{"compound": "Sr2Ca2Zn3", "space_group": "R-3m, rhombohedral", "method": "r²SCAN", "imaginary part of the dielectric constant due to interband transitions at 3 eV": 4.2, "imaginary part of the dielectric constant due to interband transitions at 5 eV": 3.9}
{"compound": "Li3Sc3TiSe8", "space_group": "R-3m, rhombohedral", "method": "r²SCAN", "mean Bader charge on lithium atoms [e]": 0.90, "mean Bader charge on scandium atoms [e]": 1.80, "mean Bader charge on titanium atoms [e]": 1.79, "mean Bader charge on selenium atoms [e]": -1.24}